elemental ruthenium (Ru) was studied in PBE+rVV10L, where its unit cell volume (2 atoms) equals 27.11 Å³.
Cd2SnS2Te in P3m1 was studied in r2SCAN+D3(BJ), where its unit cell volume equals 186.1 Å³, its number of formula units Z equals 1 and its volume per atom equals 31.01 Å³.
Within r2SCAN, tetragonal Pt$_{4}$GeSi in #99 is found to have a unit cell volume of 92.86 Å³ and a number of formula units Z of 1.
Within r2SCAN+rVV10, rhombohedral InSiSe$_{3}$ in #148 is found to have a unit cell volume (hexagonal axes, 30 atoms) of 748.8 Å³ and a volume per atom of 24.96 Å³.
Within r2SCAN, cubic MoZn$_{2}$ in #227 is found to have a unit cell volume of 328.8 Å³, a number of formula units Z of 8 and a volume per atom of 13.70 Å³.
CuPt-ordered InGaP$_{2}$ was studied in PBE, where its unit cell volume (hexagonal axes) equals 283.8 Å³, its number of atoms in the cell equals 12 and its volume per atom equals 23.65 Å³.
orthorhombic HfMnP in #62 was studied in r2SCAN, where its unit cell volume equals 171.7 Å³, its number of atoms in the cell equals 12 and its volume per atom equals 14.31 Å³.
Within r2SCAN, Nb3In in P63/mmc is found to have a unit cell volume of 151.5 Å³ and a number of formula units Z of 2.
cubic Zr$_{4}$PdPt$_{3}$Ge$_{4}$ in #215 was studied in PBEsol, where its unit cell volume (Z = 1) equals 229.6 Å³.
rhombohedral thallous hexafluorophosphate (TlPF$_{6}$) in #148 was studied in MS-B86bl, where its unit cell volume (hexagonal axes) equals 414.7 Å³, its number of formula units Z equals 3 and its volume per atom equals 17.28 Å³.
Within SCAN+rVV10, cubic Zn$_{6}$GeO$_{8}$ in #225 is found to have a unit cell volume (Z = 4) of 608.5 Å³ and a volume per atom of 10.14 Å³.
monoclinic HfSnS$_{2}$Se$_{2}$ in #6 was studied in SevenNet-0+D3(BJ) (machine-learned potential), where its unit cell volume (6 atoms) equals 138.2 Å³ and its volume per atom equals 23.04 Å³.
bct elemental tin in #139 was studied in r2SCAN, where its unit cell volume equals 54.19 Å³ and its number of atoms in the cell equals 2.
Within PET-OMat-S (machine-learned potential), rock-salt tantalum(IV) carbide in #225 is found to have a unit cell volume (8 atoms) of 89.77 Å³ and a volume per atom of 11.22 Å³.
hexagonal copper(II) sulphide (CuS) in #186 was studied in r2SCAN+D3(BJ)-ATM, where its unit cell volume equals 272.6 Å³ and its number of atoms in the cell equals 16.
Within r2SCAN, trigonal TaNiPt in #151 is found to have a unit cell volume (Z = 3) of 130.5 Å³ and a volume per atom of 14.50 Å³.
Within r2SCAN, Ba4PtPd in C2/m is found to have a unit cell volume of 556.7 Å³, a number of formula units Z of 2 and a volume per atom of 46.39 Å³.
Within PBEsol, Na2ZrMoO6 in R3 is found to have a unit cell volume (hexagonal axes) of 363.0 Å³ and a number of formula units Z of 3.
cubic MnPd in #221 was studied in LAK (remark: not the ground state), where its unit cell volume (2 atoms) equals 32.06 Å³.
Within PBEsol, BaTiN2 in P4/nmm is found to have a unit cell volume of 125.0 Å³, a number of atoms in the cell of 8 and a volume per atom of 15.62 Å³.
monoclinic In$_{2}$U$_{3}$Se$_{6}$ in #12 was studied in r2SCAN+rVV10, where its unit cell volume equals 686.6 Å³ and its number of atoms in the cell equals 22.
Within PET-OMAD-S (machine-learned potential), TaV2CN2 in Amm2 is found to have a unit cell volume of 112.0 Å³, a number of atoms in the cell of 12 and a volume per atom of 9.331 Å³.
Within r2SCAN, monoclinic Sr$_{5}$GeP$_{2}$ in #14 is found to have a unit cell volume (32 atoms) of 1033 Å³.
hexagonal Sc$_{4}$SbGaN$_{2}$ in #187 was studied in PET-OMat-S (machine-learned potential), where its unit cell volume (8 atoms) equals 132.1 Å³ and its volume per atom equals 16.52 Å³.
Within PBEsol, Au6GaAlF12 in R-3m is found to have a unit cell volume (hexagonal axes) of 835.1 Å³ and a number of atoms in the cell of 60.
monoclinic TaW$_{6}$ in #12 was studied in PBEsol, where its unit cell volume equals 222.8 Å³ and its number of atoms in the cell equals 14.
Within BEEF-vdW, orthorhombic Sc$_{2}$RuP in #38 is found to have a unit cell volume (Z = 2) of 141.3 Å³.
Within PBE+D3(BJ), cubic caesium hexafluorogermanate (Cs$_{2}$GeF$_{6}$) in #225 is found to have a unit cell volume (36 atoms) of 751.3 Å³.
DyPSe3S in P-1, #2 was studied in r2SCAN+rVV10, where its unit cell volume (Z = 2) equals 317.5 Å³.
Within r2SCAN+rVV10, GaAl2As3 in P3m1 is found to have a unit cell volume (6 atoms) of 135.9 Å³ and a volume per atom of 22.65 Å³.
Co(SCN)2 in C2/m was studied in r2SCAN+U+rVV10, where its unit cell volume equals 230.7 Å³ and its number of atoms in the cell equals 14.
tetragonal Li$_{4}$BaCaPt$_{4}$ in #123 was studied in r2SCAN, where its unit cell volume (10 atoms) equals 193.9 Å³.